When Sr3MnAs3 [Pnma, No. 62] is calculated with HSE06, the calculated spin-resolved band gap (one channel) is 2.12 eV.